First-principles data

When Al6Ga2Ag (C2/c) is calculated with r²SCAN, the cell volume V is 635.4 Å³ and the number of atoms in the cell is 36.
We ran r²SCAN on B8N3As4Sb (P3m1) and found that its cell volume V is 182.7 Å³, its number of atoms in the cell is 16 and its volume per atom is 11.42 Å³.
We ran EAM (force field) on Cu3Ti (Pm-3m) and found that its cell volume V (4 atoms) is 52.83 Å³.
When A15 AuTa3 is calculated with GGA-PBEsol, the cell volume V is 138.5 Å³ and the number of formula units Z is 2.